Computed values

r²SCAN predicts that xenotime-type LuPO₄ has a conventional cell volume (24 atoms) of 275.0 Å³.
vdW-DF3-opt2 gives rhombohedral YHO (space group R-3m) a cell volume V (hexagonal axes, Z = 6) of 225.9 Å³.